Simulation summary

According to r²SCAN+rVV10, Os₂La₂I (P6₃/mmc, hexagonal) has a current spin polarisation (positive for majority spin) of -5 %, an RMS Fermi velocity v_F,rms of 2.07 10⁵ m/s, a lowest plasma frequency ω_p along any direction of 1.32 eV, a ρλ figure of merit of 22.9 10⁻¹⁶ Ω m², a resistivity × electron MFP, best axis of 18.1 10⁻¹⁶ Ω m² and a product of bulk resistivity and mean free path along the least favourable axis of 48.9 10⁻¹⁶ Ω m².
At the r²SCAN+rVV10 level, Tl₃Ca₄F₂ (I4/mmm, tetragonal) shows a current spin polarisation (positive for majority spin) of 0.0 %, an RMS Fermi velocity v_F,rms of 6.38 10⁵ m/s, a ρλ figure of merit of 18.6 10⁻¹⁶ Ω m², a resistivity × electron MFP, best axis of 12.4 10⁻¹⁶ Ω m² and a maximum directional plasma frequency ω_p,max of 5.91 eV.
At the r2SCAN level, ordered HfSe₀.₅S₀.₅ (P6̄m2, hexagonal) shows a current spin polarisation (positive for majority spin) of 0.0 %.
At the r2SCAN level, Rh₂MoB₂ (P3₁, trigonal) shows a current spin polarisation (positive for majority spin) of 0.0 %, a lowest plasma frequency ω_p along any direction of 1.56 eV, a maximum directional plasma frequency ω_p,max of 1.59 eV, a ρλ figure of merit of 30.7 10⁻¹⁶ Ω m², a resistivity × electron MFP, best axis of 30.7 10⁻¹⁶ Ω m² and a product of bulk resistivity and mean free path along the least favourable axis of 30.8 10⁻¹⁶ Ω m².
According to r2SCAN, Nb₅B₈Cl₂ (R3̄m, rhombohedral) has a current spin polarisation (positive for majority spin) of 0.0 % and a difference between the maximum and minimum plasma frequencies of 4.97 eV.
According to r²SCAN+rVV10, triclinic IrTe₂ (P1̄, triclinic) has a current spin polarisation (positive for majority spin) of 0.0 %, an RMS Fermi velocity v_F,rms of 5.83 10⁵ m/s, a lowest plasma frequency ω_p along any direction of 1.71 eV, a ρλ figure of merit of 28.7 10⁻¹⁶ Ω m², a resistivity × electron MFP, best axis of 16.3 10⁻¹⁶ Ω m² and a product of bulk resistivity and mean free path along the least favourable axis of 90.9 10⁻¹⁶ Ω m².
At the r²SCAN+rVV10 level, Y3AlC3 (Pmma) shows a current spin polarisation (positive for majority spin) of 0.0 %, an RMS Fermi velocity v_F,rms of 5.18 10⁵ m/s, a lowest plasma frequency ω_p along any direction of 2.30 eV, a ρλ figure of merit of 24.7 10⁻¹⁶ Ω m², a resistivity × electron MFP, best axis of 19.6 10⁻¹⁶ Ω m² and a product of bulk resistivity and mean free path along the least favourable axis of 46.0 10⁻¹⁶ Ω m².
According to r²SCAN+rVV10, Pt4SbTe3 (Pm) has a current spin polarisation (positive for majority spin) of 0.0 %, an RMS Fermi velocity v_F,rms of 7.49 10⁵ m/s, a lowest plasma frequency ω_p along any direction of 4.46 eV, a ρλ figure of merit of 13.6 10⁻¹⁶ Ω m², a resistivity × electron MFP, best axis of 10.2 10⁻¹⁶ Ω m² and a product of bulk resistivity and mean free path along the least favourable axis of 17.9 10⁻¹⁶ Ω m².
At the r2SCAN level, Ga₂Zr₂Sc (P4/mbm, tetragonal) shows a current spin polarisation (positive for majority spin) of 51 %, a lowest plasma frequency ω_p along any direction of 2.44 eV, a maximum directional plasma frequency ω_p,max of 2.66 eV, a ρλ figure of merit of 21.7 10⁻¹⁶ Ω m², a resistivity × electron MFP, best axis of 20.0 10⁻¹⁶ Ω m² and a product of bulk resistivity and mean free path along the least favourable axis of 22.7 10⁻¹⁶ Ω m².
At the r2SCAN level, Li₁₁Ge₂Si₂ (C2/m, monoclinic) shows a current spin polarisation (positive for majority spin) of 0.0 % and an ω_p,max/ω_p,mid of 1.7.
According to r2SCAN, Mo₂Ti₃Si₃C (P6₃/mcm, hexagonal) has a current spin polarisation (positive for majority spin) of 0.0 %.
At the r2SCAN level, PdTe (R3̄m, rhombohedral) shows a current spin polarisation (positive for majority spin) of 0.0 %, a lowest plasma frequency ω_p along any direction of 5.42 eV, a maximum directional plasma frequency ω_p,max of 6.95 eV, a ρλ figure of merit of 10.3 10⁻¹⁶ Ω m², a resistivity × electron MFP, best axis of 9.1 10⁻¹⁶ Ω m² and a product of bulk resistivity and mean free path along the least favourable axis of 14.1 10⁻¹⁶ Ω m².